SevenNet-0 (machine-learned potential) run on In2MgS2SeTe (P1) finished: minimum optical phonon frequency ω_min at the Γ point (imaginary modes negative) = 61.87 cm⁻¹
r2SCAN meta-GGA run on ordered Ga0.5Al0.5BSb2 (Pmm2) finished: minimum optical phonon frequency ω_min at the Γ point (imaginary modes negative) = 64.37 cm⁻¹
r2SCAN meta-GGA run on ordered Ag2Te0.5Se2.5 (I4/m) finished: minimum optical phonon frequency ω_min at the Γ point (imaginary modes negative) = 55.87 cm⁻¹
r2SCAN meta-GGA run on MoPt (Pmma), +2.4% shear strain between [010] and [001] finished: minimum optical phonon frequency ω_min at the Γ point (imaginary modes negative) = 94.03 cm⁻¹
MACE-MPA-0+D3(BJ) (machine-learned potential) run on ordered In0.5Ga2.5BSb4 (R3m), uniaxial [11-20] strain of -3% finished: minimum optical phonon frequency ω_min at the Γ point (imaginary modes negative) = 19.97 cm⁻¹
vdW-DF-cx run on CdHg2S2Se (R3m) finished: minimum optical phonon frequency ω_min at the Γ point (imaginary modes negative) = 12.40 cm⁻¹
DFT-LDA run on ordered BiOCl0.5Br0.5, free-standing 2D crystal finished: minimum optical phonon frequency ω_min at the Γ point (imaginary modes negative) = 75.39 cm⁻¹
DFT (PBEsol) run on Al2CuZr2 (P4/mbm) finished: minimum optical phonon frequency ω_min at the Γ point (imaginary modes negative) = 49.24 cm⁻¹
DFT (PBEsol) run on Al2MgO6Sn (R3), under biaxial strain of +0.5% in the (0001) plane finished: minimum optical phonon frequency ω_min at the Γ point (imaginary modes negative) = 213.9 cm⁻¹, orientationally averaged electronic relative permittivity εr,∞ = 3.736, directionally averaged long-wavelength refractive index = 1.933, ne − no = -0.048
DFT (PBEsol) run on GeMg3N3 (R-3) finished: minimum optical phonon frequency ω_min at the Γ point (imaginary modes negative) = 123.4 cm⁻¹, orientationally averaged electronic relative permittivity εr,∞ = 5.394, average lattice thermal conductivity at 300 K = 3.941 W/(m K), in-plane (⊥ c) lattice thermal conductivity at 300 K = 4.170 W/(m K), isotopically pure lattice thermal conductivity κ_pure at 300 K, averaged over x, y and z = 3.960 W/(m K), directionally averaged long-wavelength refractive index = 2.322
r2SCAN meta-GGA run on double perovskite Sr2AlTaO6 (Fm-3m) finished: minimum optical phonon frequency ω_min at the Γ point (imaginary modes negative) = 48.70 cm⁻¹, orientationally averaged electronic relative permittivity εr,∞ = 4.016, directionally averaged long-wavelength refractive index = 2.004, ne − no = 0.000
r2SCAN+rVV10 run on Se2TaTe2Zr (P3m1), constrained to the ZrPtSe2Te2 lattice finished: minimum optical phonon frequency ω_min at the Γ point (imaginary modes negative) = 36.47 cm⁻¹